crystal & space group & method & remark & result \\
\hline
LiNbO3 & Amm2 & MACE-MPA-0 (machine-learned potential) & - & cell volume V (Z = 2) 131.0 Å³ \\
Sc4Au3Cu & P4/mmm & PET-OMat-S (machine-learned potential) & - & conventional cell volume (Z = 1) 152.7 Å³ \\
In2GeSe & I-42d & HSE06+D3 & - & volume of the unit cell 455.0 Å³; number of atoms in the cell 16; volume per atom 28.44 Å³ \\
MgTaNi2 & P4/mmm & SevenNet-l3i5 (machine-learned potential) & - & unit cell volume 59.64 Å³; number of formula units Z 1; volume per atom 14.91 Å³ \\
CsCl-type FeAl & - & PET-OMat-S (machine-learned potential) & - & unit cell volume 23.77 Å³; number of atoms in the cell 2 \\
NiSi & Pmmn & PBEsol & - & conventional cell volume (Z = 2) 45.20 Å³ \\
SrCa3O4 & Pm-3m & PBEsol & - & unit-cell volume 115.7 Å³; number of formula units Z 1; volume per atom 14.46 Å³ \\
Sc3AsSe2 & C2/m & PET-OMAD-S (machine-learned potential) & - & unit cell volume 236.3 Å³; number of formula units Z 2 \\
ZrTaSi2 & P4/mmm & MACE-MPA-0 (machine-learned potential) & - & unit-cell volume 71.71 Å³; number of formula units Z 1; volume per atom 17.93 Å³ \\
MnTe & P6_3/mmc & LDA & not the ground state; doubtful: it relaxed to a cell whose proportions differ from the given one's by over 8% & volume of the conventional unit cell 66.25 Å³; number of atoms in the cell 4 \\
CdSnO3 & Cm & LDA & - & cell volume 244.3 Å³; number of atoms in the cell 20 \\
YSc3Al2N6 & Cm & PET-OMAD-S (machine-learned potential) & - & unit cell volume 266.1 Å³; number of formula units Z 2 \\